Simulation summary

Within PET-MAD-S 1.6+D3(BJ) (machine-learned potential), La2NiCdO6 (No. 146) (R3 order with 71% unlike pairs) is found to have an energy relative to the R-3 order with 57% unlike pairs of 182.2 meV/atom.